Simulation summary

We ran r2SCAN on RuSmSi (space group P4/nmm, No. 129) and found that its pressure coefficient dω/dp of the highest optical phonon is 3.1 cm-1/GPa, its Grüneisen parameter of the highest-frequency mode is 0.82, its minimum Grüneisen coefficient of vibrational modes with wavenumbers of at least 50 cm-1 is 0.35 and its B is 91 GPa.
We ran r2SCAN on AlRuFeNb (space group F$\bar{4}$3m, No. 216) and found that its pressure coefficient dω/dp of the highest optical phonon is 2.4 cm-1/GPa, its Grüneisen parameter of the highest-frequency mode is 1.71, its minimum Grüneisen coefficient of vibrational modes with wavenumbers of at least 50 cm-1 is 1.65 and its B is 235 GPa.
We ran r2SCAN on ScCrN2 (space group R-3m) and found that its pressure coefficient dω/dp of the highest optical phonon is 3.1 cm-1/GPa, its Grüneisen parameter of the highest-frequency mode is 1.12, its minimum Grüneisen coefficient of vibrational modes with wavenumbers of at least 50 cm-1 is 1.12 and its B is 238 GPa.
When Ag$_{2}$CaGe$_{2}$ (space group I4/mmm, No. 139) is calculated with r2SCAN, the pressure coefficient dω/dp of the highest optical phonon is 6.3 cm-1/GPa, the Grüneisen parameter of the highest-frequency mode is 1.75, the minimum Grüneisen coefficient of vibrational modes with wavenumbers of at least 50 cm-1 is 1.75 and the B is 73 GPa.
When Zn$_{4}$B$_{6}$O$_{12}$S (space group I$\bar{4}$3m, No. 217) is calculated with r2SCAN, the pressure coefficient dω/dp of the highest optical phonon is 5.3 cm-1/GPa, the Grüneisen parameter of the highest-frequency mode is 0.94, the minimum Grüneisen coefficient of vibrational modes with wavenumbers of at least 50 cm-1 is -0.54 and the B is 192 GPa.
We ran r2SCAN on TiCr$_{2}$S$_{4}$ (space group C2/m, No. 12) and found that its pressure coefficient dω/dp of the highest optical phonon is 3.0 cm-1/GPa, its Grüneisen parameter of the highest-frequency mode is 0.66, its minimum Grüneisen coefficient of vibrational modes with wavenumbers of at least 50 cm-1 is 0.04 and its B is 78 GPa.
When tricalcium aluminate (space group I4/mmm, No. 139) is calculated with r2SCAN, the pressure coefficient dω/dp of the highest optical phonon is 3.8 cm-1/GPa, the Grüneisen parameter of the highest-frequency mode is 0.73, the minimum Grüneisen coefficient of vibrational modes with wavenumbers of at least 50 cm-1 is 0.55 and the B is 149 GPa.